Ba2SbBr (R-3m, No. 166) | HSEsol | conventional cell volume (hexagonal axes): 491.3 Å³ | number of atoms in the cell: 12
Ca2CrNbO6 (P2_1/c, No. 14) | r²SCAN+U | conventional cell volume (20 atoms): 229.4 Å³ | volume per atom: 11.47 Å³
Ti3Ir2Ge3 (P-62m) | DFT-r2SCAN | conventional cell volume: 127.0 Å³ | number of atoms in the cell: 8
Zn2Sn2AsBi2Sb (P1, No. 1) | DFT-HSE06 | conventional cell volume: 251.6 Å³ | number of formula units Z: 1
Hf3AlC2 MAX phase (P6_3/mmc, No. 194) | DFT-r2SCAN | conventional cell volume: 182.9 Å³ | number of atoms in the cell: 12
TiWRh2 (P4/mmm) | MS2 | conventional cell volume: 57.66 Å³ | number of formula units Z: 1
Mn3Co2Ni (P4/mmm, No. 123) | DFT-PBE | conventional cell volume (6 atoms): 71.64 Å³ | volume per atom: 11.94 Å³
CoAsTe (Pmn21) | DFT-r2SCAN | conventional cell volume (Z = 2): 110.6 Å³
CoAu2CuSn2 (Immm, No. 71) | DFT-HSE06 (remark: not the ground state; doubtful) | conventional cell volume: 220.8 Å³ | number of atoms in the cell: 12
As4SeO (Pc) | rev-vdW-DF2 | conventional cell volume (Z = 2): 244.2 Å³
LiSb5Te2 (R-3m) | r²SCAN+D4 | conventional cell volume (hexagonal axes, Z = 3): 685.0 Å³
Ca4LaPt2 (C2/c, No. 15) | DFT-PBE | conventional cell volume: 850.6 Å³ | number of formula units Z: 4